According to DFT-HSE06, P on Si's site in Si2N2O (Cmc21) (remark: shallow levels aren't counted) has a highest stable charge state of 1 e.
According to DFT-HSE06, an O dopant on a N site in β-Si3N4 (P63/m) (remark: shallow levels aren't counted) has a highest stable charge state of 1 e.
At the DFT-HSE06 level, a Hf–S defect pair (Hf_{Si}–S_{O}) in quartz (SiO2) (P3221) (remark: Hf_Si–S_O(+3) may not be converged; shallow levels aren't counted) shows a highest stable charge state of 3 e.
According to DFT-HSE06, a Be–S defect pair (Be_{C}–S_{C}) in diamond (C) (remark: shallow levels aren't counted) has a highest stable charge state of 0 e and a most negative stable charge state of -1 e.
According to DFT-HSE06, Te on As's site next to a vacancy of Al in zinc-blende AlAs (F-43m) (remark: shallow levels aren't counted) has a highest stable charge state of 1 e and a most negative stable charge state of -2 e.
According to DFT-HSE06, an Al–F defect pair (Al_{Ga}–F_{i}) in GaN (remark: Al_Ga–F_i can rearrange into a lower defect; shallow levels aren't counted) has a highest stable charge state of 1 e and a most negative stable charge state of -1 e.
At the DFT-HSE06 level, a F–vacancy defect pair (F_{O}–V_{Y}) in cubic Y2O3 (Ia-3) (remark: the host may rearrange around F_O–v_Y(+2); shallow levels aren't counted) shows a highest stable charge state of 2 e.
According to DFT-HSE06, a Ga–Sr defect pair (Ga_{Zr}–Sr_{Zr}) in monoclinic ZrO2 (P21/c) (remark: the host may rearrange around Ga_Zr–Sr_Zr(0); shallow levels aren't counted) has a highest stable charge state of 0 e.